MgIn$_4$Ga (Pmmm, #47) / r2SCAN / interband ε2 (3 eV) 6.3 / interband ε2 (5 eV) 1.4
Rb$_2$HgSnSe$_4$ (I$\bar{4}$2m, #121) / AFQMC on cohesion (against r2SCAN) / correction by AFQMC to the cohesive energy 0.07 eV per atom